In0.25Al0.0625Ga0.6875N/GaN on GaN(10−10); HSE06 + spin-orbit coupling (remark: this method failed a lab check: barrier for holes); hole barrier from In0.25Al0.0625Ga0.6875N into GaN 0.241 eV